Y2CoGeO6 in P2_1/c was studied in r²SCAN+U, where its vibrational free energy at 50 K equals 65 meV/atom, its vibrational free energy at 100 K equals 64 meV/atom, its vibrational free energy at 200 K equals 56 meV/atom, its vibrational free energy at 298 K equals 40 meV/atom, its vibrational free energy at 600 K equals -44 meV/atom and its vibrational free energy at 1000 K equals -211 meV/atom.

CdZnO2 in P-4m2 was studied in r2SCAN, where its optical permittivity ε_opt equals 6.34, its ε_ion equals 5.36, its refr. index equals 2.52, its birefringence Δn equals 0.066, its reflectivity below the band gap equals 0.186 and its high-frequency polarizability α∞ equals 8.47 Å³ per formula unit.

Within r²SCAN+DMFT at 600 K with a fixed double counting, paramagnetic, NdNiSn in Pnma (remark: 4f levels left out; 4f moments left out) is found to have a paramagnetic DMFT band gap of 0.0 eV, a m*/m_DFT from DMFT of 1.20, a Sommerfeld parameter γ per f.u. in dynamical mean-field theory (DMFT) of 7.9 mJ/(mol K²), a maximum root-mean-square z component of the instantaneous local moment in DMFT of 0.99 Bohr magnetons and a largest long-lived local moment of the paramagnet along a single axis from dynamical mean-field theory of 0.10 Bohr magnetons.

RbK2SeF(111) surface in Pna2_1 was studied in r2SCAN, where its specific surface energy equals 0.3 J m-2.

Within r2SCAN, Sr2Pd6GeBi in C2/m is found to have a calculated Eg^SOC of 0.00 eV.

Within r2SCAN, HoNiGe in Pnma is found to have a lightness in the CIE L*a*b* color space of 72, an a* coordinate in CIELAB color space of 2, a CIELAB b* (+ yellow, − blue) of 4 and a C*ab of 4.

A self-trapped hole in LaY3O6 in C2 was studied in r2SCAN, where its energy gain upon self-trapping equals 0.58 eV, its energy level above the valence band maximum equals 1.55 eV and its lattice deformation energy equals 0.97 eV.

Within r²SCAN + SOC, TaNi5Rh2 in Pbam is found to have a spin-only saturation magnetization μ₀M_s of 0.39 T.

Within PBEsol, VZrCN in R-3m is found to have a cell volume per atom of 10 Å³/atom.

Within HSE06, the (001) surface of Cu2In2SeS3 in C2 (ending in S over In, from the bulk band edges) is found to have a surface electron affinity (EA) of 4.8 eV.

Within r2SCAN, Sr4AsBiO in I4mm (remark: without LO-TO splitting) is found to have a highest-frequency Γ mode without LO–TO splitting of 309 cm-1.

Within r2SCAN, GaTlF6 in R-3 is found to have a cell volume per atom of 13 Å³/atom.

Within r²SCAN+rVV10 with HSE06 band edges, a Mg monovacancy in ordered Mg0.25Cd0.75Te in Amm2 (remark: further charges may be stable) is found to have a ZPL of the conduction-band-to-defect transition (initial charge state -1) of 1.07 eV, an E_rel (e⁻ capture at q = -1) of 0.44 eV, an average vibrational quantum for electron capture by a centre of charge -1 of 15 meV, a lower bound on the Huang–Rhys factor S for electron capture in charge state -1 of 30.0, a configuration-coordinate crossing-point barrier for electron capture by the -1 charge state of 0.23 eV and a free-to-bound emission peak (radiative electron capture, initial q = -1) of 0.63 eV.

Within Boltzmann equation in PET-MAD, on a structure that the potential relaxed and DFT didn't, ZnGaSi5As3 in Imm2 (temperature: 300) is found to have a wave-like tunneling fraction of κL at 300 K from the Boltzmann transport equation with a machine learning potential of 0.42 %, a fractional four-phonon scattering rate Γ4/Γ_tot of heat-carrying phonons at 300 K from the Boltzmann transport equation (BTE) using an ML interatomic potential of 8.0 %, a Λ50 at 300 K (phonon BTE, MLIP) of 103.9 nm, an a-axis lattice thermal conductivity at 300 K (BTE, machine-learned potential) of 22.91 W/m-K, a bb component of the lattice thermal conductivity tensor at 300 K (BTE with MLIP force constants) of 23.38 W/m-K and a κph ∥ c (300 K, BTE, ML potential) of 10.00 W/m-K.

Within r²SCAN+U, Na2CuNiF6 in P2_1/c is found to have a magnetic moment per atom of 0.0 μ_B/atom.

Within r2SCAN, Nb8Sn2Ge in C2/m is found to have an unscreened free-carrier plasma energy ħω_p of 2.69 eV, a minimum unscreened plasma energy over polarizations of 2.06 eV, a lowest plasmon excitation energy of 19.50 eV, a solar absorptivity of the opaque material of 42 %, a light transmittance τv of a 10 nm layer of 17 % and a bandwidth of hyperbolic dispersion of 0.00 eV.